First-principles data

## Y3Ru2Ir (P4/mmm)
r²SCAN results
wavelength of the reflectance dip: 410 nm
reflectance at the dip: 36 %

## Sc2Mg2Au3 (R-3m)
r²SCAN results
wavelength of the reflectance dip: 530 nm
reflectance at the dip: 53 %

## Y3PtAu2In3 (P-62m)
r²SCAN results
wavelength of the reflectance dip: 420 nm
reflectance at the dip: 44 %

## Mg2IrSi2 (C2/m)
r²SCAN results
wavelength of the reflectance dip: 580 nm
reflectance at the dip: 46 %

## NdCuIn (P-62m)
r²SCAN results
wavelength of the reflectance dip: 440 nm
reflectance at the dip: 46 %

## WPd2Ag (P4/mmm)
r²SCAN results
wavelength of the reflectance dip: 480 nm
reflectance at the dip: 52 %

## PdCu4Zn4 (I4/mmm)
r²SCAN results
wavelength of the reflectance dip: 480 nm
reflectance at the dip: 45 %

## Ca4MgAg (P4/mmm)
r²SCAN results
wavelength of the reflectance dip: 460 nm
reflectance at the dip: 54 %